{"compound": "Tl2Sb2O(PO4)2", "space_group": "C2/c", "method": "r²SCAN", "magnetic moment [μB per formula unit]": 0.00}
{"compound": "Na3BiO4", "space_group": "P2/c", "method": "r²SCAN", "magnetic moment [μB per formula unit]": 0.00}
{"compound": "HfSb", "space_group": "Cmcm", "method": "r²SCAN", "remark": "the magnetic order is undecided", "magnetic moment [μB per formula unit]": 0.00}
{"compound": "Fe13Ga3", "space_group": "Amm2", "method": "SCAN", "magnetic moment [μB per formula unit]": 33.67}
{"compound": "NiWO4", "space_group": "P2/c", "method": "revPBE", "remark": "in its own antiferromagnetic order", "magnetic moment [μB per formula unit]": 0.00}
{"compound": "MnFe2Pt4Ni4", "space_group": "Immm", "method": "optPBE-vdW", "remark": "another spin order may be lower", "magnetic moment [μB per formula unit]": 12.90}
{"compound": "NiAs-type MnSe", "space_group": "P63/mmc", "method": "HSE06+D3", "magnetic moment [μB per formula unit]": 0.00}
{"compound": "Mg2Hg", "space_group": "Pnma", "method": "r²SCAN", "magnetic moment [μB per formula unit]": 0.00}
{"compound": "BaMnSO", "space_group": "P21/m", "method": "AM05", "magnetic moment [μB per formula unit]": 0.00}
{"compound": "Nb3TeI3Cl4", "space_group": "P3m1", "method": "rev-vdW-DF2", "magnetic moment [μB per formula unit]": 0.00}
{"compound": "Sc3OsPt2Sn3", "space_group": "P-62m", "method": "r²SCAN", "remark": "the magnetic order is undecided", "magnetic moment [μB per formula unit]": 0.48}
{"compound": "Ca2Pd6H", "space_group": "Fm-3m", "method": "r²SCAN", "magnetic moment [μB per formula unit]": 0.00}